Computed values

Within r2SCAN meta-GGA, La2MgPd2 (P4/mbm, no. 127) is found to have a ρλ along the worst axis of 21.7 ×10⁻¹⁶ Ω m².
ordered Hg0.4Cd0.4Zn0.2Te (I-4m2, no. 119) was studied in r2SCAN+rVV10 and r2SCAN, where its elastic constant C11 equals 68.8 GPa, its elastic constant C12 equals 25.9 GPa, its elastic constant C13 equals 39.0 GPa, its elastic constant C33 equals 57.5 GPa, its elastic constant C44 equals 20.9 GPa and its elastic constant C66 equals 8.9 GPa.
Within r2SCAN meta-GGA, NaMg2InF8 (Cmmm, no. 65) is found to have a principal EFG component V_zz at the Na site of -0.98 ×10²¹ V/m², an asymmetry parameter η of the Na EFG tensor of 0.04, a Na quadrupolar coupling constant C_Q (absolute value) of 2.46 MHz, a highest nuclear quadrupole resonance frequency of sodium of 1.23 MHz, a principal EFG component V_zz at the Mg site of 1.00 ×10²¹ V/m² and an asymmetry parameter η of the Mg EFG tensor of 0.12.
Y2TiSi2 (P4/mbm, no. 127) was studied in r2SCAN meta-GGA, where its elastic constant C11 equals 164 GPa, its elastic constant C12 equals 54.3 GPa, its elastic constant C13 equals 58.1 GPa, its elastic constant C33 equals 158 GPa, its elastic constant C44 equals 83.9 GPa and its elastic constant C66 equals 73.7 GPa.
Within HSE06 hybrid DFT, ScCuV2O7 (C2, no. 5) is found to have a ⟨d_NN⟩ (Cu site, 4-fold coordination) of 2.178 Å.
Within r2SCAN shifted to the HSE06 gap, BaBiZnF7 (P21/c) is found to have a lowest photon energy with direct absorption coefficient α_dir ≥ 1 μm⁻¹ of 6.79 eV, a calculated E_onset − E_g of 0.07 eV, a lowest photon energy with direct absorption coefficient α_dir ≥ 10 μm⁻¹ of 6.87 eV, an optical absorption coefficient for vertical transitions at a wavelength of 589 nm of 0.00 per μm and an ideal PCE at 0.5 μm absorber thickness (direct transitions only) of 0.0 %.
Within DFT (PBEsol), B2 FeSi (-1% biaxial strain in the (111) plane) is found to have a D(E) averaged from about 0.2 eV below to about 0.2 eV above E_F of 0.340 states/eV per atom, an energy relative to the unstrained structure of 2.451 meV/atom and an average of the two in-plane principal stresses (tension taken as positive) of -3.990 GPa.
SrMn4Be10As10 (C2/m, no. 12) was studied in r2SCAN meta-GGA, where its net magnetic moment μ equals 0.0 μB/atom.
Within r2SCAN meta-GGA, SrPt4B4 (I4/m) is found to have a ρλ along the worst axis of 31.7 ×10⁻¹⁶ Ω m².
Within r2SCAN meta-GGA, Mn2NH (I-42d, no. 122) is found to have a calculated bandgap energy of 0.0 eV.
Within HSEsol, ordered AlSb0.75As0.25 (R-3m, no. 166) is found to have a volume of 21 Å³/atom.
alpha-MoB2 (P6/mmm, no. 191) (+1.5% biaxial strain in the (11-20) plane) was studied in HSE06 hybrid DFT, where its D(E) averaged from about 0.2 eV below to about 0.2 eV above E_F equals 0.411 states/eV per atom, its Fermi velocity averaged over the Fermi surface equals 7.574 10⁵ m/s, its energy relative to the unstrained structure equals 8.076 meV/atom and its average of the two in-plane principal stresses (tension taken as positive) equals 9.642 GPa.
Cs2S5 (P212121, no. 19) was studied in DD-RSH-CAM with spin-orbit coupling, where its calculated bandgap energy equals 3.8 eV.
Within r2SCAN with hybrid band edges, an a-Er0.6La0.4O1.5 gate dielectric on 4H-SiC (remark: a learned potential made the glass; 4f levels left out) is found to have a valence band offset (VBO, barrier for holes) of 2.048 eV.
Within HSE06 hybrid DFT, BiNi2FeO6 (R3) is found to have a largest unsigned sphere-projected magnetic moment among iron sites of 4.01 Bohr magnetons, a largest unsigned sphere-projected magnetic moment among nickel sites of 1.70 Bohr magnetons and a largest unsigned sphere-projected magnetic moment among oxygen sites of 0.13 Bohr magnetons.
Within r2SCAN meta-GGA, ZnIn2SnO6 (R3, no. 146) is found to have a mean linear CTE at room temperature of 7.5 ×10⁻⁶ K⁻¹, a linear thermal expansivity α averaged over the range 300–1000 K of 8.8 ×10⁻⁶ K⁻¹, a full-QHA average linear expansion coefficient α at room temperature of 7.8 ×10⁻⁶ K⁻¹, a mode-averaged Grüneisen parameter ⟨γ⟩ at room temperature of 1.31, a thermal pressure coefficient at room temperature of 3.6 MPa/K and a ΔV_ZP/V_static of 0.67 % of volume.
Within r2SCAN+rVV10, the Sr8AuN4 (10-11) surface (R-3m, no. 166) (top layer 2 Sr, then AuN2) is found to have a workfunction of 2.6 eV.
Ag5Au3 (I-4m2, no. 119) was studied in r2SCAN meta-GGA, where its plasma energy equals 7.95 eV, its square root of the mean-square Fermi velocity equals 13.0 ×10⁵ m/s, its ρλ equals 10.6 ×10⁻¹⁶ Ω m², its lowest Drude plasma frequency equals 7.73 eV, its maximum plasma frequency equals 8.38 eV and its product of resistivity and electron mean free path along the most favourable axis equals 9.48 ×10⁻¹⁶ Ω m².
Within HSE06 hybrid DFT, Ba2ZnHfSe5 (Cmc21, no. 36) is found to have a calculated smallest direct gap of 1.55 eV, a calculated band gap with SOC of 1.33 eV and a calculated smallest direct gap including spin–orbit coupling (SOC) of 1.43 eV.
YScInN3 (P3m1, no. 156) (-1% biaxial strain in the (0001) plane) was studied in r2SCAN meta-GGA, where its cell parameter a equals 3.306 Å, its length of lattice vector c equals 8.061 Å, its crystallographic density D_x equals 6.325 g/cm^3, its average distance from each atom to its closest neighbor equals 2.311 Å, its shortest center-to-vertex distance in the Sc coordination polyhedron equals 2.263 Å and its longest Sc bond length in the first coordination shell equals 2.316 Å.
Nb2Fe (P4/mmm, no. 123) (double counting: fixed, bands: pbesol, kelvin: 600) was studied in PBEsol+DMFT at 600 K with a fixed double counting, where its magnetic-ion character at the poorer band edge in DMFT, set to 0 if gapless or if a wide band determines the gap equals 0.00 %.
Sr2SnO2SeS (Cm, no. 8) (-1% biaxial strain in the (100) plane) was studied in r2SCAN meta-GGA, where its cell parameter a equals 12.21 Å, its b lattice parameter equals 3.852 Å, its length of lattice vector c equals 7.100 Å, its crystallographic density D_x equals 5.056 g/cm^3, its average distance from each atom to its closest neighbor equals 2.315 Å and its shortest center-to-vertex distance in the Sn coordination polyhedron equals 1.985 Å.
the Ba2In2O5(100)/RuSb2(010) interface was studied in r2SCAN+rVV10 with HSE06 band edges, where its VBO (Ba2In2O5 − RuSb2) equals -1.74 eV and its CBO (Ba2In2O5 − RuSb2) equals -0.0860 eV.
Within r2SCAN meta-GGA, Mg5Zn12Ga2 (C2/m) is found to have a Zn 3d electron count per atom (filled states) of 10, a centre of gravity of the occupied Zn 3d states with respect to the Fermi energy of -7.82 eV, a Ga 4s electron count per atom (filled states) of 1.6, a centre of gravity of the occupied Ga 4s states with respect to the Fermi energy of -6.39 eV, a Ga 4p electron count per atom (filled states) of 3.2 and a centre of gravity of the occupied Ga 4p states with respect to the Fermi energy of -3.71 eV.